Task: estimate the BLYP result for the cesium cadmium tin selenide Cs2CdSn3Se8 (#19) (remark: it relaxed far from the starting structure).
Answer: conventional cell volume (Z = 4) 2462 Å³